Calculations on BaSiO3 (barium metasilicate) in R-3m with r2SCAN meta-GGA yield an electron effective mass in the ab plane of 0.37 mₑ and an electron m* (∥ c) of 0.71 mₑ.